Crystal, Symmetry, Theory, Remark, Result
LaYZn2As2O2, P4mm, HSE06 + spin-orbit coupling, -, "intrinsic electrical conductivity in the a direction divided by the relaxation time at 900 K 0.00099 ×10¹⁸ per Ω m s; conductivity-to-relaxation-time ratio (undoped, c direction, 900 K) 0.00017 ×10¹⁸ per Ω m s"
orthorhombic Ag2SO4, Fddd, r2SCAN + spin-orbit coupling, -, intrinsic electrical conductivity divided by the relaxation time at 900 K 0.00035 ×10¹⁸ per Ω m s
MgZn4Te5, P3m1, r2SCAN + spin-orbit coupling, -, intrinsic electrical conductivity in the a direction divided by the relaxation time at 900 K 0.00020 ×10¹⁸ per Ω m s
Ta2Pt3S8, Pbam, r2SCAN + spin-orbit coupling, "The undoped crystal's own electrons and holes change the coefficient by 10 μV/K or more up to 10¹⁸ per cm³ at 600 K and up to 10¹⁹ at 900 K, and the second set's often at heavier doping and lower temperature too. Those values, of which some even have their sign reversed, hang on the gap, and on giving electrons and holes the same relaxation time. r2SCAN usually makes a gap too narrow", intrinsic electrical conductivity divided by the relaxation time at 600 K 0.0034 ×10¹⁸ per Ω m s; intrinsic electrical conductivity divided by the relaxation time at 900 K 0.078 ×10¹⁸ per Ω m s